Within SOGGA, V$_{4}$Pd$_{3}$Pt in Fmm2 is found to have a volume of the unit cell (Z = 4) of 433.8 Å³.
UCdO4 in Cmmm was studied in SCAN, where its volume of the conventional unit cell (12 atoms) equals 170.0 Å³ and its volume per atom equals 14.17 Å³.
Na$_{3}$HF$_{2}$ in Immm was studied in SevenNet-0 (machine-learned potential), where its unit-cell volume (12 atoms) equals 159.4 Å³.
Within r2SCAN-L, RbCaH2F in P4/mmm is found to have a unit cell volume of 88.63 Å³ and a number of formula units Z of 1.
SrV2Rh2 in Fddd was studied in PBE, where its conventional cell volume equals 816.0 Å³, its number of atoms in the cell equals 40 and its volume per atom equals 20.40 Å³.
wurtzite GaN was studied in r²SCAN, where its unit cell volume (Z = 2) equals 45.74 Å³.
Within r²SCAN, Zr$_{4}$GeC$_{2}$Sb in P$\bar{6}$m2 is found to have a unit cell volume (Z = 1) of 138.2 Å³.
MgNi$_{3}$Ga$_{2}$ in P6$_{3}$/mmc was studied in r²SCAN, where its cell volume V (12 atoms) equals 154.8 Å³.
KScZr$_{2}$O$_{6}$ in Amm2 was studied in PBE, where its cell volume V (Z = 2) equals 288.6 Å³.
Mg3NiO4 in Pm-3m was studied in rigid-ion Morse (force field), where its unit-cell volume (Z = 1) equals 75.53 Å³.
Within PBEsol, TaFeNi$_{2}$ in I4/mmm is found to have a unit-cell volume (8 atoms) of 96.00 Å³ and a volume per atom of 12.00 Å³.
Ta$_{2}$Nb$_{3}$P$_{5}$ in C2/m was studied in r²SCAN, where its unit-cell volume equals 325.8 Å³ and its number of formula units Z equals 2.